DFT results

r2SCAN+rVV10 run on (0001) ErHCl surface (R-3m, no. 166), top layer Cl, then Er finished: cleavage energy per unit area = 15.4 meV Å⁻², half the trace of the surface stress tensor (tensile positive) = 0.0 N/m
r2SCAN+rVV10 run on KC6O3NH2Cl2 (P-1), (001) surface, ending in Cl over H finished: cleavage energy per unit area = 12.8 meV Å⁻², half the trace of the surface stress tensor (tensile positive) = 0.0 N/m
r2SCAN+rVV10 run on (001) PdGeSe4 surface (P2/m, no. 10), top layer 2 Se, then PdGe finished: cleavage energy per unit area = 20.7 meV Å⁻², half the trace of the surface stress tensor (tensile positive) = 0.2 N/m